First-principles data

According to PBE0, SnTiNi2 (space group Fm-3m, #225) has a unit-cell volume of 221.8 Å³ and a number of atoms in the cell of 16.
At the PET-OMat-S (machine-learned potential) level, Al4PN3 (space group Pm-3m) shows a conventional cell volume (Z = 1) of 84.97 Å³.